Computed values

[r2SCAN shifted to the HSE06 gap] KLuSiS4 in P21: n(0) = 2.14, optical permittivity ε_opt = 4.56, n(589 nm) = 2.21, long-wavelength birefringence = 0.090, optical anisotropy Δn (589 nm) = 0.105, Abbe no. = 22